Calculated properties

- CuAlTeS (Pmc2₁): r2SCAN unit cell volume (8 atoms) 179.5 Å³
- SrSi₆N₈ (Imm2): r2SCAN cell volume V (Z = 2) 352.2 Å³, volume per atom 11.74 Å³